ordered GdNiSi₂.₅Ge₀.₅ (Amm2, #38) by GGA-PBEsol -> net magnetic moment 1.38 μB per atom
calcium iron platinum germanide Ca₂FePt₃Ge₄ (P4̄m2, #115) by r²SCAN -> net magnetic moment 0.00 μB per atom
ordered Hf₀.₅Ti₀.₅Pt₂Zn (P4/mmm, #123) by GGA-PBEsol -> net magnetic moment 0.00 μB per atom
AcZrO2N (Pnma) by r²SCAN -> net magnetic moment 0.00 μB per atom
strontium manganese oxide SrMn₄O₈ (C2/m, #12) by HSE -> net magnetic moment 0.00 μB per atom
cobalt zinc boride Co₃Zn₂B₂ (Cmmm, #65) by HSE (remark: doubtful: the cell isn't fully relaxed) -> net magnetic moment 0.55 μB per atom
iron silicide FeSi (P2₁/c, #14), +1.6% strain along the [100] axis, no transverse cell relaxation by GGA-PBEsol -> net magnetic moment 0.39 μB per atom [measured: unstrained FeSi (phase not stated): saturation moment per atom 0.1 μB (5 K, disordered alloy, per Fe atom, magnetisation measurements)]
magnesium uranium iodide MgUI₆ (P3̄1m, #162) by r²SCAN+rVV10 -> net magnetic moment 0.00 μB per atom
Ba₃ScHfZrO₈F (Amm2, #38) by HSE -> net magnetic moment 0.00 μB per atom
titanium manganese ruthenium germanide TiMnRuGe (I4̄m2, #119) by r²SCAN -> net magnetic moment 0.00 μB per atom
Sb₁₀Se₃ (R3̄m, #166) by r²SCAN+rVV10 -> net magnetic moment 0.00 μB per atom
L12-ordered CoNi₃ by r²SCAN -> net magnetic moment 1.04 μB per atom [measured: CoNi3 (Fm-3m): saturation moment per atom 0.9 μB (extrapolated to 0 K and infinite field, magnetic induction)]
CsYMnCl6 (P-31m) by HSE -> net magnetic moment 0.56 μB per atom
potassium iridium selenide KIrSe₂ (R3̄m, #166) by r²SCAN -> net magnetic moment 0.00 μB per atom
lutetium iridium germanide LuIrGe (Pnma, #62) by r²SCAN -> net magnetic moment 0.00 μB per atom
intermetallic Pd₆CoNi₂Sn₃ (C2/m, #12) by GGA-PBEsol -> net magnetic moment 0.11 μB per atom
lanthanum boride LaB₆ (Pm3̄m, #221) by r²SCAN -> net magnetic moment 0.00 μB per atom
Ca5RhIn2 (I4/mcm) by r²SCAN -> net magnetic moment 0.00 μB per atom
rhodium nickel germanide Rh₄Ni₃Ge (I4/mmm, #139) by BEEF-vdW (remark: doubtful) -> net magnetic moment 0.20 μB per atom
Rb₂Ba₂HfNb₂O₁₀ (Cmcm, #63) by r²SCAN -> net magnetic moment 0.00 μB per atom
KMn7O12 (Im-3) by r²SCAN -> net magnetic moment 1.30 μB per atom
lanthanum hafnium nitride LaHfN₂ (R3̄m, #166) by r²SCAN -> net magnetic moment 0.00 μB per atom
manganese cobalt germanide Mn₃Co₄Ge (Cmmm, #65) by GGA-PBEsol (remark: doubtful: it relaxed to a cell whose proportions differ from the given one's by over 8%) -> net magnetic moment 1.63 μB per atom
intermetallic Sc₃ZnAl₃ (Imm2, #44) by r²SCAN -> net magnetic moment 0.13 μB per atom
Ca₁₂As₅N₂ (C2/m, #12) by r²SCAN+rVV10 -> net magnetic moment 0.15 μB per atom
ordered CuSn₀.₅Si₀.₅O₃ (Pmm2, #25), under +2.25% shear between [100] and [010] by PBEsol+U (remark: not the ground state; doubtful: it relaxed to a cell whose proportions differ from the given one's by over 8%) -> net magnetic moment 0.20 μB per atom
sodium yttrium uranium telluride Na₃Y₂UTe₆ (C2/m, #12) by r²SCAN+rVV10 -> net magnetic moment 0.00 μB per atom
intermetallic Co₄Pd₃Ni₃ (P3m1, #156) by rVV10 -> net magnetic moment 0.98 μB per atom
strontium magnesium silicide SrMg₂Si₂ (I4/mmm, #139) by r²SCANh -> net magnetic moment 0.00 μB per atom
Sr₂Fe₂OSe₂F₂ (I4/mmm, #139), pressure: 12 GPa by OFR2 -> net magnetic moment 0.78 μB per atom
sulvanite-type Cu₃VTe₄ (P4̄3m, #215) by r²SCAN+rVV10 -> net magnetic moment 0.00 μB per atom
BeIn2S4 (Fd-3m) by r²SCAN -> net magnetic moment 0.00 μB per atom